{"compound": "ZnTe doped to 10^17.9 cm⁻³ with arsenic and grown at 1000 °C with the anion chemical potential a fraction 0.28 of the way from the anion-poor to the anion-rich limit", "method": "HSE (33% exact exchange) defect energies in mass action", "remark": "in holes, at the solubility limit", "log10 of the doping limit in cm⁻³": 19.69}
{"compound": "diamond (C), doped with 10^20.03 cm⁻³ B, grown at 1700 °C", "method": "Our DFT code (r2SCAN)", "remark": "in holes, at the solubility limit", "log10 of the doping limit in cm⁻³": 20.28}
{"compound": "GaAs doped to 10^16.91 cm⁻³ with beryllium and grown at 650 °C with the anion chemical potential a fraction 0.1 of the way from the anion-poor to the anion-rich limit", "method": "Our DFT code (r2SCAN)", "remark": "in holes, at the solubility limit", "log10 of the doping limit in cm⁻³": 19.59}
{"compound": "WS2 doped to 10^20 cm⁻³ with tantalum and grown at 900 °C with the anion chemical potential a fraction 0.6 of the way from the anion-poor to the anion-rich limit", "method": "Our DFT code (r2SCAN)", "remark": "in holes, at the solubility limit", "log10 of the doping limit in cm⁻³": 20.69}
{"compound": "SnS doped to 10^20.3 cm⁻³ with sodium and grown at 700 °C with the anion chemical potential a fraction 1 of the way from the anion-poor to the anion-rich limit", "method": "VASP (PBEsol with hybrid band edges)", "remark": "in holes, at the solubility limit", "log10 of the doping limit in cm⁻³": 20.55}
{"compound": "Zn-doped CuGaS2 (10^20 cm⁻³) grown at 900 °C with an anion share of 1 and a Cu share of 1", "method": "VASP (PBEsol)", "remark": "in holes, at the solubility limit", "log10 of the doping limit in cm⁻³": 20.97}
{"compound": "BAs, doped with 10^18.78 cm⁻³ Be, grown at 900 °C with anion share 0.5 and 10^−1 bar of hydrogen, annealed at 700 °C", "method": "HSE (25% exact exchange, 33% in cubic BN) defect energies in mass action", "remark": "in holes, at the solubility limit", "log10 of the doping limit in cm⁻³": 19.02}
{"compound": "germanium doped with 10^20.44 gallium atoms/cm³ and 10^20.7 tin atoms/cm³ at a growth temperature of 900 °C", "method": "Our DFT code (r2SCAN)", "remark": "in holes, at the solubility limit", "log10 of the doping limit in cm⁻³": 20.95}
{"compound": "AlSb, doped with 10^18.7 cm⁻³ Zn, grown at 520 °C with anion share 0.5", "method": "Our DFT code (r2SCAN)", "remark": "in holes, at the solubility limit", "log10 of the doping limit in cm⁻³": 19.98}
{"compound": "arsenic-doped ZnTe with a dopant concentration of 10^18.3 cm⁻³, annealed at 500 °C after growth at 1000 °C, an anion share of 0.5 and a hydrogen partial pressure of 10^−1 bar", "method": "VASP (PBEsol)", "remark": "in holes, at the solubility limit", "log10 of the doping limit in cm⁻³": 20.22}
{"compound": "GaSb doped to 10^18.87 cm⁻³ with beryllium and grown at 680 °C with the anion chemical potential a fraction 0.8 of the way from the anion-poor to the anion-rich limit", "method": "VASP (PBEsol with hybrid band edges)", "remark": "in holes, at the solubility limit", "log10 of the doping limit in cm⁻³": 20.02}
{"compound": "GaSb with 40% AlSb, doped with 10^20.52 cm⁻³ Zn, grown at 700 °C with anion share 0.6 and 10^−3 bar of hydrogen, annealed at 350 °C", "method": "VASP (PBEsol with hybrid band edges)", "remark": "in holes, at the solubility limit", "log10 of the doping limit in cm⁻³": 20.13}
{"compound": "silicon doped with 10^19.15 boron atoms/cm³ and 10^19.1 arsenic atoms/cm³ at a growth temperature of 700 °C", "method": "VASP (PBEsol with hybrid band edges)", "remark": "in holes, at the solubility limit", "log10 of the doping limit in cm⁻³": 17.45}
{"compound": "4H-SiC, doped with 10^19.5 cm⁻³ Al, grown at 1600 °C with anion share 0.7", "method": "VASP (PBEsol)", "remark": "in holes, at the solubility limit", "log10 of the doping limit in cm⁻³": 19.55}
{"compound": "aluminum-doped 4H-SiC with a doping concentration of 10^20.4 cm⁻³, annealed at 1200 °C after growth at 2200 °C, an anion share of 0.5 and a hydrogen pressure of 10^−1 bar", "method": "VASP (PBEsol with hybrid band edges)", "remark": "hydrogen from H2 or its compound with the anion, whichever gives it the lower chemical potential; in holes, at the solubility limit", "log10 of the doping limit in cm⁻³": 17.60}
{"compound": "GaAs doped to 10^19.55 cm⁻³ with zinc and grown at 875 °C with the anion chemical potential a fraction 0.45 of the way from the anion-poor to the anion-rich limit", "method": "VASP (PBEsol with hybrid band edges)", "remark": "in holes, at the solubility limit", "log10 of the doping limit in cm⁻³": 19.94}